| formula | symmetry | functional | axial thermal expansivity (1/c)(dc/dT) at 300 K from the r2SCAN meta-GGA [ppm/°C] |
|---|---|---|---|
| hexagonal NaNbO₂ | P6₃/mmc, #194 | r2SCAN+rVV10, quasi-harmonic to first order | 13.6 |
| tetragonal ordered CuIn₀.₅Al₀.₅Se₂ | I4̄, #82 | r2SCAN, quasi-harmonic to first order | 7.6 |